Crystal, Symmetry, Case, Method, Remark, Average DOS within approximately ±0.2 eV of the Fermi level [states/eV per atom]
Ta2Si, I4/mcm, +0.8% uniaxial strain along [110], rev-vdW-DF2, -, 0.556
AgCu₃Ni₂Sn₂(112̄0) slab, "R3̄m, #166", 6.4 Å thick, r2SCAN, doubtful, 0.409